CuScSnSe3 (space group C2/m, #12) by DFT-r2SCAN → energy of formation -0.92 eV/atom
Sr2CaSbO6 (space group P2_1/c, #14) by DFT-r2SCAN → quadrupole coupling size (Ca) 0.992 MHz, highest NQR line (Ca) 0.201 MHz, field gradient Vzz (Sb) -1.91 ×10²¹ V/m², field gradient's asymmetry (Sb) 0.76, quadrupole coupling size (Sb) 25.1 MHz, highest NQR line (Sb) 6.89 MHz
Ba2Pd6GaSn (space group C2/m) by DFT-r2SCAN → states at Fermi level with spin-orbit coupling 0.35 per eV per atom
ZrP2S6 (space group P4_2/m, #84) by DFT-HSE06 → electronic permittivity 5.32, refractive index 2.31, birefringence 0.353, reflectance below the gap 0.156, electronic polarisability 31.1 Å³ per formula unit
orthorhombic Eu2TiO5, at T = 600 K by DFT-r2SCAN → lattice thermal conductivity within one 100 nm grain (a) 1.8 W/(m K), lattice thermal conductivity within one 100 nm grain (b) 3.6 W/(m K), lattice thermal conductivity within one 100 nm grain (c) 1.7 W/(m K)
Nb4Ni2N (space group Fd-3m, #227) by DFT-r2SCAN → energy of formation -0.65 eV/atom
lithium zinc silicate (Li2ZnSiO4) (space group P2_1/c, #14), at T = 600 K by DFT-r2SCAN → lattice thermal conductivity 4.5 W/(m K), isotopically pure lattice thermal conductivity 4.6 W/(m K), lattice thermal conductivity in 100 nm grains 3.3 W/(m K), lattice thermal diffusivity 1.3 mm²/s, isochoric heat capacity 3.55 MJ/(m³ K), heat capacity weighted anharmonic linewidth percent of frequency 4.2
SrCa2S3 (space group P-3m1, #164), at T = 600 K by DFT-r2SCAN → lattice thermal conductivity within one 100 nm grain (a) 3.7 W/(m K), lattice thermal conductivity within one 100 nm grain (b) 3.7 W/(m K), lattice thermal conductivity within one 100 nm grain (c) 2.4 W/(m K)
Sc2AuGa3 (space group P3m1, #156), shear strain of +1.8% between the [0001] and [11-20] directions by PET-MAD-S 1.6 (machine-learned potential) → energy relative to the unstrained cell 1.193 meV/atom, shear stress 1.140 GPa
La5Ge3 (space group P6_3/mcm, #193) by MACE-MPA-0 (a learned potential that was trained on PBE), at its own relaxed structure and not DFT's → energy of formation -0.72 eV/atom
Mg14HfNb (space group Amm2, #38) by DFT-r2SCAN → net moment 0.00 μB/atom
beta-copper pyrovanadate by DFT-r2SCAN → electron mass (at 4° from c) 2.4 m_e, electron mass (along b) 2.9 m_e, electron mass (at 4° from the normal to the bc plane) 14 m_e
Ca2Pd3PtSi4 (space group P-4m2) by DFT-r2SCAN → states at the Fermi level 0.42 per eV per atom
Mg4Sb2O9 (space group P-3c1, #165), point defect Si(Sb) by DFT-HSE06 → transition level above valence band (0/-1) 1.56 eV, transition level below conduction band (0/-1) 3.27 eV
chalcopyrite AgGaSe2 (space group I-42d) by r2SCAN+rVV10 and r2SCAN (remark: signs depend on the cell's orientation) → piezoelectric stress coefficient (e14) 0.35 C/m², piezoelectric stress coefficient (e36) 0.04 C/m²
Ca2MnGa3 (space group Cmcm) by DFT-r2SCAN → nearest neighbours (Ga–Ga) 2.66 Å, nearest neighbours (Mn–Ga) 2.68 Å, nearest neighbours (Ca–Ga) 3.12 Å
YbIrIn5 (space group P4/mmm, #123) by DFT-r2SCAN → bulk modulus 75 GPa
Ba3Zn2Ge2 (space group C2/m) by DFT-r2SCAN → unscreened plasma energy of free electrons 2.01 eV, least unscreened plasma energy over polarisations 1.49 eV, lowest plasmon 9.93 eV, sunlight absorbed by an opaque piece 56 %, daylight through a 10 nm film 34 %, width of hyperbolic range 0.00 eV
Sc3Zr2Sb3 (space group P6_3/mcm, #193), Mössbauer hyperfine parameters of 121Sb by DFT-r2SCAN → isomer shift against InSb (Sb) 1.89 mm/s, quadrupole coupling (Sb) -2.89 mm/s, field gradient Vzz (Sb) 6.59 ×10²¹ V/m², field gradient's asymmetry (Sb) 0.66
Co71Hf20Zr9 glass by DFT-r2SCAN (remark: a learned potential made the glass) → harmonic heat capacity (500 K) 0.284 J/(g K), harmonic heat capacity (600 K) 0.286 J/(g K)
film of Sc2S3(001) (Fddd) on InGaAs2(100) (P-4m2) [zincblende (110)] by r2SCAN+rVV10 with HSE06 band edges → valence offset (film less substrate) -1.22 eV, conduction offset (film less substrate) 0.15 eV
MgInGaTe4 (space group I-4, #82) by r2SCAN+rVV10 → vibrational free energy (50 K) 23 meV/atom, vibrational free energy (100 K) 16 meV/atom, vibrational free energy (200 K) -11 meV/atom, vibrational free energy (298 K) -50 meV/atom, vibrational free energy (600 K) -211 meV/atom, vibrational free energy (1000 K) -485 meV/atom
Mg3Pt12Bi (space group P4/mmm, #123) by DFT-r2SCAN → states at Fermi level with spin-orbit coupling 0.77 per eV per atom
Mg6Pd5Sb (space group Immm) by DFT-r2SCAN → unscreened plasma energy of free electrons 5.02 eV, least unscreened plasma energy over polarisations 4.79 eV, lowest plasmon 13.64 eV, plasmonic quality −ε1/ε2 at 633 nm 0.76, sunlight absorbed by an opaque piece 29 %, daylight through a 10 nm film 29 %
W(110)/Mo-terminated rhombohedral MoB2-structured MoB2(0001) by r2SCAN+rVV10 (remark: this method failed its lab check) → work of separation 6.30 J/m², work of adhesion (at most twice the metal's surface energy) 6.30 J/m², contact angle 52 degrees
triclinic rubidium niobate by DFT-HSE06 → computed band gap 5.07 eV
Ba2EuNbO6 (space group C2/c) by DFT-r2SCAN → bulk over shear modulus 2.88, longitudinal sound speed 5.49 km/s, transverse sound speed 2.68 km/s, mean sound speed 3.01 km/s, Debye temperature 359 K, minimum lattice thermal conductivity 0.97 W/(m K)
Zr2CoNiGe2 (space group P-4m2, #115) by DFT-PBEsol → density of states within about 0.4 eV of the Fermi level 0.708 states/eV per atom, spin polarisation near the Fermi level -2.91 %, largest spin moment on one atom 0.368 μB, energy of mixing from ZrCoGe and ZrNiGe in the P4/nmm structure 11.66 meV/atom
Zr12Al5InN6 (space group P-62m) by DFT-PBEsol → energy of formation -1.22 eV/atom
Ca8As5Cl (space group I-4, #82) by r2SCAN+rVV10 → hole mass (in the ab plane) 0.58 m_e, hole mass (along c) 0.89 m_e
CuCoMnO4 (space group P4122) by r2SCAN+U → density 5.88 g/cm³
cobalt sulfarsenide (CoAsS) (space group P2_13, #198) by DFT-r2SCAN → rms displacement along one axis at 298 K (Co) 0.054 Å, rms displacement along one axis at 298 K (As) 0.057 Å, rms displacement along one axis at 298 K (S) 0.059 Å